Cs1 In1 Sb4 (C2, #5), (001) facet by r2SCAN+rVV10 (remark: may be polar) -> surface energy 0.5 J/m2
C3 Ir1 N3 Ra3 (P63/m, #176) by r2SCAN -> magnitude of the N quadrupole coupling constant 1.63 MHz, highest N NQR frequency 1.59 MHz